DFT results

When Mn11Ge8 [No. 62] is calculated with r2SCAN meta-GGA, the electrons per atom (filled shells, Mn 3d) is 5.8, the band centre from the Fermi level (filled shells, Mn 3d) is -2.58 eV, the electrons per atom (filled shells, Ge 4s) is 1.5, the band centre from the Fermi level (filled shells, Ge 4s) is -9.47 eV, the electrons per atom (filled shells, Ge 4p) is 3.2 and the band centre from the Fermi level (filled shells, Ge 4p) is -4.01 eV.
When ScPdPt [No. 63] is calculated with r2SCAN meta-GGA, the unscreened plasma energy of free electrons is 5.00 eV, the least unscreened plasma energy over polarisations is 4.50 eV, the lowest plasmon is 9.02 eV, the sunlight absorbed by an opaque piece is 41 %, the daylight through a 10 nm film is 24 % and the width of hyperbolic range is 0.00 eV.
When C6H12N6O10Zn [No. 2] is calculated with r2SCAN+rVV10 and r2SCAN, the electron Frohlich coupling is 13.1 and the mean longitudinal polar phonon is 38 meV.
We ran r2SCAN+rVV10 on Rb2AcPuTe4 [No. 10] and found that its distance to the next valence band of its spin is 0.00 eV.
When Ta3AsSe3 [No. 176] is calculated with r2SCAN meta-GGA, the interband ε2 (0.5 eV) is 31, the interband ε2 (0.75 eV) is 18, the interband ε2 (1 eV) is 13, the interband ε2 (1.25 eV) is 14, the interband ε2 (1.5 eV) is 16 and the interband ε2 (2 eV) is 14.
When Cu3GeO2(PO4)2 [No. 11] is calculated with r2SCAN meta-GGA, the mean Bader charge (Cu) is 1.30 e, the mean Bader charge (Ge) is 2.52 e, the mean Bader charge (P) is 3.88 e and the mean Bader charge (O) is -1.42 e.
When Np-237 Mossbauer data on Ag3Bi3NpS8 [No. 166] is calculated with r2SCAN meta-GGA, the isomer shift against NpAl2 (Np) is -4 mm/s.
When Ho2Fe2Si2C [C2/m] is calculated with r2SCAN meta-GGA, the mean Bader charge (Ho) is 1.63 e, the mean Bader charge (Fe) is -0.15 e, the mean Bader charge (Si) is -0.74 e and the mean Bader charge (C) is -1.47 e.
When Ir3Ga [I4/mmm] is calculated with r2SCAN meta-GGA (remark: metallic, and in good metals electrons carry most of the heat), the bulk over shear modulus is 2.31, the longitudinal sound speed is 5.03 km/s, the transverse sound speed is 2.63 km/s, the mean sound speed is 2.95 km/s, the Debye temperature is 363 K and the minimum lattice thermal conductivity is 0.98 W/(m K).
When GdOS [No. 64] is calculated with r2SCAN meta-GGA, the mean Bader charge (Gd) is 2.08 e, the mean Bader charge (O) is -1.37 e and the mean Bader charge (S) is -0.71 e.
When Rb2WO4 [C2/m] is calculated with r2SCAN meta-GGA, the energy above hull is 0.0 meV/atom, the cohesive energy is 5.34 eV/atom, the density is 4.86 g/cm³ and the formation energy with spin-orbit coupling is -2.357 eV/atom.
We ran r2SCAN meta-GGA on Ta3B [No. 167] and found that its energy of formation is -0.1 eV per atom.
We ran r2SCAN meta-GGA on LiZn2AlSe4 [No. 82] (at the lattice parameters of LiCd2AlSe4) and found that its elastic Debye temperature is 271.8 K.
We ran r2SCAN+U on MgCrF5 [C2/c] (remark: elastically unstable) and found that its elastic constant (C11) is 212 GPa, its elastic constant (C12) is 20.7 GPa, its elastic constant (C13) is 68.3 GPa, its elastic constant (C22) is 177 GPa, its elastic constant (C23) is 46.6 GPa and its elastic constant (C33) is 156 GPa.
When n-type conduction in AgAlS2 [No. 166] is calculated with HSE06 + SOC, the Seebeck coefficient at 900 K (doping 1e+18 per cm³) is -646 μV/K, the Seebeck coefficient at 900 K (doping 1e+19 per cm³) is -448 μV/K, the Seebeck coefficient at 900 K (doping 1e+20 per cm³) is -255 μV/K and the Seebeck coefficient at 900 K (doping 1e+21 per cm³) is -97 μV/K.
When the (1 1 -1) surface of AgHfO(PO4) [No. 15] (outermost layer O, subsurface Hf, from the bulk band edges) is calculated with r2SCAN meta-GGA, the surface ionization energy is 6.7 eV.
When the (1 0 0) Ba3InP3 surface [No. 62] (outermost layer P, subsurface Ba) is calculated with r2SCAN+rVV10, the tensile surface stress averaged over directions is 0.5 N/m.
We ran r2SCAN+U on CrRhTaO6 [No. 102] and found that its nearest neighbours (Cr–O) is 1.94 Å, its nearest neighbours (Ta–O) is 1.96 Å and its nearest neighbours (Rh–O) is 1.98 Å.
We ran r2SCAN+rVV10 on NaInCl3 [No. 146] and found that its electrons per atom (filled shells, In 5s) is 1.4, its band centre from the valence band top (filled shells, In 5s) is -3.13 eV, its electrons per atom (filled shells, In 5p) is 1.1, its electrons per atom (filled shells, Cl 3p) is 5.5 and its band centre from the valence band top (filled shells, Cl 3p) is -2.63 eV.
When La2Ag3ZnAl4 [No. 115] is calculated with r2SCAN meta-GGA, the shear modulus is 38.8 GPa, the Young's modulus is 101 GPa, the Poisson ratio is 0.29, the density is 6.11 g/cm³, the hydrostatic bulk modulus is 81.5 GPa and the universal anisotropy index is 0.54.
We ran r2SCAN+U on MnWO4 [No. 15] and found that its nearest neighbours (W–O) is 1.78 Å and its nearest neighbours (Mn–O) is 2.05 Å.
When Ag4Pb2Se3S3 [Cm] (2 + 2 superlattice) is calculated with GGA-PBEsol, the density is 6.237 g/cm³, the mean distance to the nearest neighbour is 2.528 Å, the lattice constant a is 7.214 Å, the lattice constant b is 12.61 Å, the lattice constant c is 13.80 Å and the β of the conventional cell is 90.17 °.
When TiCu3 [No. 59] is calculated with r2SCAN meta-GGA, the permittivity at 633 nm (ε1) is 0.54 and the permittivity at 633 nm (ε2) is 21.
When Al on Ca's site in Ca3Al2P4 [C2/c] (site 4e at 0 0.1 0.25, in the growth that favours it most) is calculated with r2SCAN with HSE06 band edges, the formation energy with Fermi level in mid gap is 1.47 eV.